Crystal  Space group  Method  Pugh ratio (K/G)  Longitudinal sound velocity [km s⁻¹]  Speed of sound (transverse waves) [km s⁻¹]  Mean sound velocity v<sub>m</sub> [km s⁻¹]  Debye temperature θ<sub>D</sub> [K]  Amorphous limit of the lattice thermal conductivity [W/mK]
AgBiSe<sub>3</sub>Sr  P2<sub>1</sub>/m  r2SCAN+rVV10  2.02  3.39  1.85  2.07  205  0.44